DFT results

crystal & symmetry & functional & monolayer ionization energy [eV] & electron affinity of an isolated layer [eV] & monolayer thickness between outermost atomic centers [angstrom] & bulk interlayer spacing [angstrom] & distance of closest approach between atoms of different layers [angstrom] \\
\hline
monoclinic Bi$_{4}$P$_{6}$S$_{18}$ & P2$_{1}$/c & r²SCAN+rVV10 & 6.26 & 3.90 & 10.61 & 10.11 & 3.14 \\
orthorhombic PbO & Cmcm & r²SCAN+rVV10 & 4.98 & 2.23 & 2.78 & 6.30 & 3.94 \\
monoclinic MnSb$_{2}$F$_{8}$ & C2/m & r²SCAN+U+rVV10 & 5.82 & 1.40 & 3.09 & 4.89 & 2.83 \\